Computed values

TiNiSi4 (space group R-3m); PET-OMAD-S (machine-learned potential); volume of the unit cell (hexagonal axes) 259.3 Å³; number of atoms in the cell 18
rocksalt scandium monosulphide (space group No. 225); GGA-PBEsol; unit cell volume 136.2 Å³; number of formula units Z 4
HfO4Ti (space group No. 216); r²SCAN; volume of the unit cell 648.1 Å³; number of formula units Z 4; volume per atom 27.01 Å³
PdRh3 (space group No. 123); GGA-PBEsol; volume of the unit cell (4 atoms) 55.08 Å³